Simulation summary

Al1 B2 In1 O6 in R-3 was studied in r2SCAN, harmonic, at constant volume, where its harmonic vibrational heat capacity at 298 K calculated with r2SCAN equals 148 J/(mol K).
Within r2SCAN, harmonic, at constant volume, RhSbO4 in I41md is found to have a harmonic vibrational heat capacity at 298 K calculated with r2SCAN of 106.8 J/(mol K).
Al1 Ba3 N3 in P63/m was studied in r2SCAN, harmonic, at constant volume, where its harmonic vibrational heat capacity at 298 K calculated with r2SCAN equals 148.4 J/(mol K).
Within r2SCAN, harmonic, at constant volume, Hf1 Ni3 in Pm-3m (element: Ni) is found to have a harmonic vibrational heat capacity at 298 K calculated with r2SCAN of 93.2 J/(mol K).
Within r2SCAN+rVV10, harmonic, at constant volume, Cs10Si4Te3 in R3m is found to have a harmonic vibrational heat capacity at 298 K calculated with r2SCAN of 410 J/(mol K).
Within r2SCAN, harmonic, at constant volume, Cu2 Ge1 O4 Zn1 in I-42d is found to have a harmonic vibrational heat capacity at 298 K calculated with r2SCAN of 153.6 J/(mol K).
Within r2SCAN, harmonic, at constant volume, Hf5 Zr4 in P63/mcm is found to have a harmonic vibrational heat capacity at 298 K calculated with r2SCAN of 217.8 J/(mol K).
Within r2SCAN, harmonic, at constant volume, Ti3CdC2 MAX phase (element: Cd, at: M) is found to have a harmonic vibrational heat capacity at 298 K calculated with r2SCAN of 114.0 J/(mol K).
B2 ScRu in Pm-3m was studied in r2SCAN, harmonic, at constant volume, where its harmonic vibrational heat capacity at 298 K calculated with r2SCAN equals 46.8 J/(mol K).
Within r2SCAN, harmonic, at constant volume, L12 FePd3 in Pm-3m is found to have a harmonic vibrational heat capacity at 298 K calculated with r2SCAN of 95.2 J/(mol K).
Within r2SCAN, harmonic, at constant volume, Cu4 Sn4 Ti3 in I-42m is found to have a harmonic vibrational heat capacity at 298 K calculated with r2SCAN of 257 J/(mol K).
Within r2SCAN, harmonic, at constant volume, As2 Li1 Pd7 in I4/mmm is found to have a harmonic vibrational heat capacity at 298 K calculated with r2SCAN of 236 J/(mol K).
Al4 Nb10 Zn1 in P42/mnm was studied in r2SCAN, harmonic, at constant volume, where its harmonic vibrational heat capacity at 298 K calculated with r2SCAN equals 344 J/(mol K).
Au1 Bi8 Pt3 in R-3 was studied in r2SCAN, harmonic, at constant volume, where its harmonic vibrational heat capacity at 298 K calculated with r2SCAN equals 294 J/(mol K).
Au1 Cd1 Ge8 O42 Si3 Tb11 in C2/m was studied in r2SCAN, harmonic, at constant volume, where its harmonic vibrational heat capacity at 298 K calculated with r2SCAN equals 1208 J/(mol K).
Within r2SCAN, harmonic, at constant volume, Ge4 Li1 Sc4 in Pnma is found to have a harmonic vibrational heat capacity at 298 K calculated with r2SCAN of 207.0 J/(mol K).
potassium metavanadate (KVO3) in Pbcm was studied in r2SCAN, harmonic, at constant volume, where its harmonic vibrational heat capacity at 298 K calculated with r2SCAN equals 95.5 J/(mol K).
Al1 Be1 Cu1 O3 in P3m1 was studied in r2SCAN, harmonic, at constant volume, where its harmonic vibrational heat capacity at 298 K calculated with r2SCAN equals 95.4 J/(mol K).
Within r2SCAN+rVV10, harmonic, at constant volume, La4ZnTe3 in Pm-3m (element: Zn) is found to have a harmonic vibrational heat capacity at 298 K calculated with r2SCAN of 195.2 J/(mol K).
Within r2SCAN, harmonic, at constant volume, NdNiSi3 in Cmmm is found to have a harmonic vibrational heat capacity at 298 K calculated with r2SCAN of 110.5 J/(mol K).
Within r2SCAN, harmonic, at constant volume, Ag2 Li5 Sr3 in P4/mbm is found to have a harmonic vibrational heat capacity at 298 K calculated with r2SCAN of 234 J/(mol K).
Ag1 Li1 Lu2 Mg8 S12 in C2 (element: Ag) was studied in r2SCAN, harmonic, at constant volume, where its harmonic vibrational heat capacity at 298 K calculated with r2SCAN equals 545 J/(mol K).
ZnIn6Al2SnN10 in P1 was studied in r2SCAN, harmonic, at constant volume, where its harmonic vibrational heat capacity at 298 K calculated with r2SCAN equals 370 J/(mol K).
Ag1 S1 Sc1 Se1 in R3m was studied in r2SCAN+rVV10, harmonic, at constant volume, where its harmonic vibrational heat capacity at 298 K calculated with r2SCAN equals 93.2 J/(mol K).